{"compound": "La₃ScSb₄ (lanthanum scandium antimonide)", "space_group": "P2/c, no. 13", "method": "r2SCAN+rVV10", "nearest neighbours (Sc–Sb) [Å]": 3.05, "nearest neighbours (La–Sb) [Å]": 3.18}
{"compound": "tetragonal Rb₂HgO₂(110) deposited on cubic Si(110), coincidence cell 4", "method": "r2SCAN+rVV10 with HSE06 band edges", "valence offset (film less substrate) [eV]": -2.28, "conduction offset (film less substrate) [eV]": 0.00174}
{"compound": "Hf3Al3C5", "space_group": "P63/mmc", "system": "(10-10) surface, ending in Al2C (out of Hf2Al2C3) over AlC2 (out of Hf2Al2C4), 2 Hf (out of Hf2Al2C3), Al2C3 (out of Hf2Al2C3), Hf2AlC2 (out of Hf2Al2C4), Hf2C2 (out of Hf2Al2C3) and Hf2Al2C3", "method": "r²SCAN", "work function [eV]": 3.10}
{"compound": "La₂AsSe", "space_group": "I4₁/amd, no. 141", "method": "r2SCAN+rVV10", "absorption of a small sphere in water (400 to 700 nm) [μm²/μm³]": 9.5, "absorption of a small sphere in water (700 to 1350 nm) [μm²/μm³]": 21}
{"compound": "ordered Hf₀.₇₅Zr₀.₂₅S₂", "space_group": "R3̄m, no. 166", "system": "Hᵢ", "method": "DD-RSH-CAM", "remark": "further charges may be stable", "transition level above valence band (+1/-1) [eV]": 1.91, "transition level below conduction band (+1/-1) [eV]": 0.03}
{"compound": "Y₃AsS₂", "space_group": "Immm, no. 71", "method": "r²SCAN", "states at the Fermi level per eV per atom of its element (Y 4d)": 0.63, "states at the Fermi level per eV per atom of its element (As 4s)": 0.004, "states at the Fermi level per eV per atom of its element (As 4p)": 0.095, "states at the Fermi level per eV per atom of its element (S 3p)": 0.069}
{"compound": "zinc-blende MgSe", "system": "Cu_{Mg}", "method": "HSE", "transition level above valence band (+1/0) [eV]": 0.20, "transition level below conduction band (+1/0) [eV]": 3.47, "transition level above valence band (0/-1) [eV]": 1.52, "transition level below conduction band (0/-1) [eV]": 2.14}
{"compound": "AgZn6Al2", "space_group": "C2/m", "method": "r²SCAN", "colour CIELAB (L*)": 87, "colour CIELAB (a*)": -1, "colour CIELAB (b*)": 0.00, "colour CIELAB (C*)": 1}